Calculated properties

Crystal  Space group  Functional  Remark  Result
Hf3Si3N8  R3, #146  PET-OMAD-S (machine-learned potential)  -  volume of the conventional unit cell (hexagonal axes, 42 atoms) 485.1 Å³
niobium phosphide  I41md, #109  PBEsol  -  cell volume (Z = 4) 125.0 Å³
RhAl3  P63/mmc, #194  r2SCAN  -  unit cell volume 121.4 Å³; number of atoms in the cell 8
ordered Cd0.4Hg0.6S0.2Te0.8  Cm, #8  PET-MAD-S 1.6 (machine-learned potential)  -  unit cell volume 665.6 Å³; number of atoms in the cell 20; volume per atom 33.28 Å³
niobium gallium carbide MAX phase  P63/mmc, #194  PBEsol  -  unit cell volume 113.4 Å³; number of atoms in the cell 8
Ag4OS  P-43m  PBEsol  -  unit-cell volume 125.1 Å³; number of atoms in the cell 6
Ba5Cu2In  I4/mcm, #140  r2SCAN  -  cell volume 1284 Å³; number of formula units Z 4
ordered Zr0.5Ti0.5O2  Pmmm, #47  SevenNet-0 (machine-learned potential)  -  volume of the unit cell 144.7 Å³; number of atoms in the cell 12; volume per atom 12.06 Å³
TlBa2NbO6  Fm-3m, #225  r2SCAN  -  volume of the unit cell (Z = 4) 599.6 Å³
HfZr2Se6  Immm  LDA  -  unit cell volume (18 atoms) 396.1 Å³; volume per atom 22.01 Å³
Fe2Pd3Pt3  Fmmm, #69  r2SCAN  not the ground state  cell volume (32 atoms) 465.1 Å³; volume per atom 14.53 Å³
YSc2AlN4  Cm, #8  PET-MAD-S 1.6 (machine-learned potential)  -  cell volume 365.9 Å³; number of atoms in the cell 32
Zr4GeP7  Pm, #6  PET-MAD-S 1.6 (machine-learned potential)  -  unit cell volume 205.2 Å³; number of atoms in the cell 12; volume per atom 17.10 Å³
Fe7O12  Im-3, #204  r2SCAN  -  cell volume 391.4 Å³; number of atoms in the cell 38
Sc2SbSe  R3m, #160  PET-MAD-S 1.6 (machine-learned potential)  -  unit cell volume (hexagonal axes) 281.5 Å³; number of formula units Z 3
MgNi2H3  I4/mmm, #139  PBE  -  volume of the conventional unit cell (12 atoms) 95.88 Å³
VWMn2  Fm-3m  PBE  -  unit cell volume 203.2 Å³; number of formula units Z 4; volume per atom 12.70 Å³
IrPd2  I4/mmm, #139  mBEEF  -  unit cell volume (6 atoms) 85.39 Å³; volume per atom 14.23 Å³
iron(III) fluoride  Pm-3m, #221  r²SCAN+U  -  unit cell volume (4 atoms) 57.28 Å³
BaGaTaO5  C2/c  MACE-MPA-0 (machine-learned potential)  -  cell volume (32 atoms) 480.6 Å³; volume per atom 15.02 Å³
InGa4Al3N8  R3m  r2SCAN  -  unit-cell volume (hexagonal axes, 48 atoms) 552.4 Å³
ordered Ba0.5Sr0.5InN  Imma, #74  r2SCAN  -  volume of the conventional unit cell 538.5 Å³; number of atoms in the cell 24
H3PO4  Cm  SevenNet-0+D3(BJ) (machine-learned potential)  -  unit-cell volume (16 atoms) 150.6 Å³
Ti3MoN5  P21  r2SCAN  -  volume of the unit cell 552.4 Å³; number of formula units Z 6; volume per atom 10.23 Å³
ZrOsIrAl  F-43m, #216  r2SCAN  -  cell volume V 250.3 Å³; number of formula units Z 4
AuLiCuPSe4  I-4, #82  r2SCAN  -  conventional cell volume 355.9 Å³; number of atoms in the cell 16
ThCr2Si2-type SrCo2Si2  -  SOGGA  -  volume of the conventional unit cell (Z = 2) 156.9 Å³
silver bismuth selenide  P3m1, #156  PBE  -  unit cell volume 132.3 Å³; number of formula units Z 1; volume per atom 33.08 Å³
NaHg2O2I  Cccm, #66  r²SCAN+rVV10  -  unit-cell volume (Z = 4) 510.0 Å³; volume per atom 21.25 Å³
Li4Cl3F  Pm-3m  PET-OMAD-S (machine-learned potential)  -  unit-cell volume (Z = 1) 116.5 Å³
Ti8Co16Ga3Ge4C2  Fmmm, #69  r2SCAN  -  cell volume V 1558 Å³; number of atoms in the cell 132; volume per atom 11.80 Å³
La4IrSb  P21/m, #11  r2SCAN  -  cell volume 393.4 Å³; number of formula units Z 2; volume per atom 32.78 Å³